Computed values

Ba4InO (space group I41/a) by DFT (r2SCAN) -> quadrupole coupling size (In) 221 MHz, highest NQR line (In) 36.8 MHz, field gradient Vzz (O) 0.65 ×10²¹ V/m², field gradient's asymmetry (O) 0.00, quadrupole coupling size (O) 0.402 MHz, highest NQR line (O) 0.121 MHz
monoclinic TlHgSbS3 (space group P21/m, monoclinic) by r²SCAN + spin-orbit coupling -> valence spin splitting 0.00 meV, valence spin splitting coefficient α 0.00 eV Å, conduction spin splitting 0.00 meV, conduction spin splitting coefficient α 0.00 eV Å
orthorhombic CaRu2B6 (space group Immm, orthorhombic) by DFT (r2SCAN) -> states at the Fermi level per eV per atom of its element (Ca 3d) 0.12, states at the Fermi level per eV per atom of its element (Ru 4d) 0.96, states at the Fermi level per eV per atom of its element (B 2p) 0.19
tetragonal LiBeP (space group P4/nmm, tetragonal), lithium-on-beryllium antisite by hybrid DFT (HSE06) -> transition level above valence band (0/-1) 0.03 eV, transition level below conduction band (0/-1) 1.74 eV
tetragonal In4AlN5 (space group I-4m2, tetragonal) by PET-OMAD-S (machine-learned potential) -> volume 14.4 Å³/atom
Ba3Y2UO9 (space group P-3m1) by DFT (r2SCAN) -> nearest neighbours (U–O) 2.08 Å, nearest neighbours (Y–O) 2.18 Å, nearest neighbours (Ba–O) 2.90 Å
orthorhombic ZrTaAs (space group Pnma, orthorhombic) by DFT (r2SCAN) -> reflectance (450 nm) 50 %, reflectance (550 nm) 54 %, reflectance (633 nm) 54 %, reflectance (650 nm) 54 %
BiPuO4 (space group I41/amd) by r²SCAN+U -> magnetisation 0.46 T, spin polarisation at Fermi level 35 %
tetragonal SrCaPd5As2 (space group P4/mmm, tetragonal) by DFT (r2SCAN) -> mean Bader basin volume (Sr) 18.2 Å³, mean Bader basin volume (Ca) 12.0 Å³, mean Bader basin volume (Pd) 20.0 Å³, mean Bader basin volume (As) 19.8 Å³
monoclinic LiGeVO5 (space group P21/m, monoclinic) by DFT (r2SCAN) -> volume 12.0 Å³/atom
tetragonal CuAsO4 (space group I41md, tetragonal) by DFT (r2SCAN) -> largest spin moment within a sphere 0.96 μB, best other order less best altermagnet -7.0 meV per magnetic atom
orthorhombic-II hafnia, uniaxial [010] strain of -3%, laterally clamped by DFT-PBEsol -> lowest optical phonon at the zone centre (negative if imaginary) 94.41 cm⁻¹, mean electronic relative permittivity 5.780, long-wavelength refractive index (mean over directions) 2.404; vs expt.: unstrained HfO2 (phase not stated): electronic permittivity 4 (refractive index squared), refractive index 1.95 (infrared)
orthorhombic Sr5Sn2P6 (space group Pbam, orthorhombic) by HSE06 + spin-orbit coupling -> undoped Seebeck coefficient (600 K) -304 μV/K, undoped Seebeck coefficient (900 K) -248 μV/K
rhombohedral RhTe6Cl3 (space group R-3c, rhombohedral) by r²SCAN+rVV10 -> shear modulus 7.9 GPa, Young's modulus 21.5 GPa, Poisson ratio 0.35, density 5.58 g/cm³, hydrostatic bulk modulus 24.3 GPa, universal anisotropy index 8.9
BaAu3In3 (space group Pmmn) by DFT (r2SCAN) -> interband ε2 (0.5 eV) 72, interband ε2 (0.75 eV) 56, interband ε2 (1 eV) 53, interband ε2 (1.25 eV) 36, interband ε2 (1.5 eV) 26, interband ε2 (2 eV) 13
Ag (111)/monolayer GaS junction by r²SCAN+rVV10 -> unrelaxed work of separation 0.437 J/m², spacing 2.892 Å, work function of the contact 4.583 eV, change of vacuum level on adding the sheet -0.544 eV